First-principles data

LiSn₂F₅ in Cc, #9 was studied in r2SCAN shifted to the HSE06 gap, where its onset of direct absorption at 1 per μm equals 4.64 eV, its theoretical onset above band gap equals 0.45 eV, its onset of direct absorption at 10 per μm equals 4.84 eV, its direct absorption at 589 nm equals 0.00 per μm and its efficiency of an ideal solar cell 0.5 μm thick by direct absorption equals 0.0 %.
PdSiP in C2/m, #12 was studied in HSE06, where its theoretical band gap equals 0.00 eV.
CoPt₂ in Cmcm, #63 was studied in PBEsol, where its density of states within about 0.2 eV of the Fermi level equals 0.990 states/eV per atom, its spin polarisation near the Fermi level equals -48.77 % and its largest spin moment on one atom equals 1.994 μB.
CsK2RuCl8 in P2/m was studied in r2SCAN+rVV10, where its states at the Fermi level per eV per atom of its element (Ru 4d) equals 0.84 and its states at the Fermi level per eV per atom of its element (Cl 3p) equals 0.12.
Within r²SCAN, NaGdHgF₆ in P3, #143 is found to have an energy above hull of 0.0 meV/atom, a cohesive energy of 4.38 eV/atom, a density of 7.22 g/cm³ and a formation energy with spin-orbit coupling of -3.172 eV/atom.
Within AMSET without the carriers' screening of phonons (r2SCAN's bands fitted to HSE06's, with spin-orbit coupling), Cd₂AuGaTe₄ in I4̄2m, #121 (temperature: 300, bands: hse06, carriers: electrons, doping: 19) is found to have a Seebeck coefficient with 10¹⁹ electrons per cm³ at 300 K by AMSET of -55 μV/K, a peak power factor with electrons at 300 K by AMSET of 4.5 μW/(cm K²), a peak power factor with electrons at 300 K by AMSET along the best axis of 4.5 μW/(cm K²), a ratio of the best axis's peak power factor with electrons at 300 K by AMSET to the worst axis's at that doping of 1.0 and a peak figure of merit with electrons at 300 K for an assumed lattice of 0.12.
Within r²SCAN, Mg₅AgIn in P4/mmm, #123 is found to have a volume of 22.4 Å³/atom.
Within r²SCAN, YSc₂PtGa₃Ge₂ in Amm2, #38 is found to have a formation energy of -0.86 eV/atom.
C21H17ClFN3O2 in P1 was studied in r2SCAN+rVV10, where its electron mass (at 18° from [111]) equals 21 m_e and its electron mass (at 21° from [1−1−1]) equals 39 m_e.
FePa₆Cl₁₅ in I4/mmm, #139 was studied in r2SCAN+U+rVV10, where its nearest neighbours (Fe–Pa) equals 2.49 Å and its nearest neighbours (Pa–Cl) equals 2.72 Å.
RbInP2Se6 in P-1 was studied in r2SCAN+rVV10, where its quadrupole coupling size (In) equals 44.2 MHz and its highest NQR line (In) equals 7.06 MHz.
GaAl₃N₃As in Cm, #8 (under an applied pressure of 6 GPa) was studied in LDA, where its density of states within about 0.2 eV of the Fermi level equals 0.087 states/eV per atom.
Within r2SCAN+rVV10, LuTa₆Cl₁₈ in R3̄, #148 is found to have an electrons per atom (filled shells, Lu 5d) of 1.7, an electrons per atom (filled shells, Lu 4f) of 14, a band centre from the valence band top (filled shells, Lu 4f) of -5.39 eV, an electrons per atom (filled shells, Ta 5d) of 3.5, a band centre from the valence band top (filled shells, Ta 5d) of -3.44 eV and an electrons per atom (filled shells, Cl 3p) of 5.3.
Within r²SCAN, Ba on Hf's site next to Zr on Hf's site in monoclinic HfO2 in P21/c (remark: the host may rearrange around Ba_Hf–Zr_Hf(0)) is found to have a transition level above valence band (0/-2) of 0.79 eV.
Within r2SCAN0, a neutral Niᵢ center in Ba₄NiO₆ in R3̄c, #167 (calculated in a cell of 44 atoms) (remark: doubtful: the cells may be in different spin or electronic states, so their differences needn't come from the stated change) is found to have a theoretical widest gap near the Fermi level of 2.910 eV and a theoretical gap between filled and empty levels of 2.910 eV.
Within r²SCAN, Co₂ZnGa in P4/mmm, #123 is found to have a formation energy of -0.07 eV/atom.
Hg₃P₈ in P3̄m1, #164 was studied in HSE06, on the structure from r2SCAN+D4, where its electronic permittivity in HSE06 equals 8.29.
Within r²SCAN, Mg₅Pt₆Zn in Immm, #71 is found to have a unscreened plasma energy of free electrons of 6.99 eV, a least unscreened plasma energy over polarisations of 5.59 eV, a lowest plasmon of 16.23 eV, a plasmonic quality −ε1/ε2 at 633 nm of 0.74, a sunlight absorbed by an opaque piece of 28 % and a daylight through a 10 nm film of 29 %.
A (101̄7) slab of ilmenite-type MgGeO₃ was studied in r²SCAN, where its surface energy equals 1.31 J/m2.
amorphous germanium-antimony-tellurium-selenium (13 at.% Ge, 9 at.% Sb, 71 at.% Te and 7 at.% Se) was studied in r2SCAN+rVV10 (remark: a learned potential made the glass), where its mean Born charge (Ge) equals 2.27 e, its mean Born charge (Sb) equals 2.87 e, its mean Born charge (Se) equals -2.10 e and its mean Born charge (Te) equals -0.55 e.
MgMo₂O₅ in Cmcm, #63 (calculated at 300 K) was studied in r2SCAN+U, where its lattice thermal conductivity equals 6.7 W/(m K), its isotopically pure lattice thermal conductivity equals 6.8 W/(m K), its lattice thermal conductivity in 100 nm grains equals 4.4 W/(m K), its lattice thermal diffusivity equals 2.7 mm²/s, its isochoric heat capacity equals 2.49 MJ/(m³ K) and its heat capacity weighted anharmonic linewidth percent of frequency equals 3.0.
Within MACE-MPA-0 (machine-learned potential), an In(Ga) center in MnRh₂Ga in P4/mmm, #123 (substitution level 1/8) is found to have a substitution energy of 0.83 eV.
Within PET-OMat-S (machine-learned potential), Zn₂HgSe₂Te in Cm, #8 (remark: without LO-TO splitting) is found to have a highest zone-center phonon of 201 cm-1.
CsGaI4 in I-4 was studied in r2SCAN+rVV10, where its distance to the next valence band equals 0.05 eV.